[r2SCAN+rVV10] rhombohedral TaHSe2 (R3m): formation energy from the elements = -0.86 eV per atom
[BEEF-vdW, with its ensemble's spread] Heusler Mn2VAl: formation energy from the elements = -0.33 eV per atom
[DFT (r2SCAN)] orthorhombic W2MnB2 (Immm): formation energy from the elements = -0.38 eV per atom
[DFT (r2SCAN)] monoclinic AlO(NO3) (P2_1): formation energy from the elements = -1.43 eV per atom
[DFT (r2SCAN)] ilmenite-type CuVO3 (R-3): formation energy from the elements = -1.96 eV per atom
[MACE-MPA-0 (machine-learned potential)] Co3Zn2 (P4/mmm): formation energy from the elements = 0.02 eV per atom
[DFT (r2SCAN)] orthorhombic Be3CdSe2Te2 (Fmm2): formation energy from the elements = -0.61 eV per atom
[PBEsol+D3(BJ)] Ba2SrO3 (Immm): formation energy from the elements = -2.95 eV per atom
[DFT (r2SCAN)] cubic Hf8Os7Au (Pm-3m), spin polarisation off: formation energy from the elements = -0.69 eV per atom
[DFT (r2SCAN)] hexagonal MgZr2Zn6 (P6/mmm): formation energy from the elements = -0.27 eV per atom
[r2SCAN+rVV10] CsNaPtP2 (Cmcm): formation energy from the elements = -0.64 eV per atom
[DFT (r2SCAN)] Sc2Ti2Ge2C (I4/mmm): formation energy from the elements = -0.90 eV per atom
[hybrid DFT (HSE06)] monoclinic Zn2Si2Bi3Sb (C2) (remark: doubtful: it includes the strain energy of another functional's geometry): formation energy from the elements = 0.13 eV per atom
[DFT (r2SCAN)] rhombohedral BiGaO3 (R3c): formation energy from the elements = -1.65 eV per atom
[DFT (r2SCAN)] orthorhombic W5Co (Cmmm) (remark: doubtful: it includes the strain energy of another functional's geometry): formation energy from the elements = 0.14 eV per atom
[DFT-LDA] trigonal SrMgCu2Hg2 (P-3m1): formation energy from the elements = -0.27 eV per atom
[r2SCAN+rVV10] monoclinic Rb2BeCl4 (P2_1/m): formation energy from the elements = -2.13 eV per atom
[r2SCAN+U] orthorhombic Rb2CuNiO4 (Fdd2): formation energy from the elements = -1.12 eV per atom
[SevenNet-0 (machine-learned potential)] orthorhombic InZrF5 (Imm2) (remark: doubtful): formation energy from the elements = -3.08 eV per atom
[DFT (r2SCAN)] triclinic La3RuCu (P-1): formation energy from the elements = -0.20 eV per atom
[r2SCAN-L] tetragonal Fe6AlSi (P4/mmm): formation energy from the elements = -0.21 eV per atom
[hybrid DFT (HSE06)] Sc3TiN4 (Cmmm): formation energy from the elements = -2.03 eV per atom
[DFT (r2SCAN)] monoclinic CsRbCO3 (C2/c): formation energy from the elements = -1.89 eV per atom
[DFT (r2SCAN)] rhombohedral Ti2NbFe9 (R-3m): formation energy from the elements = -0.04 eV per atom